Computed values

With BEEF-vdW, we obtain for ScW2B4 (Immm) a volume of 10.1 Å³ per atom.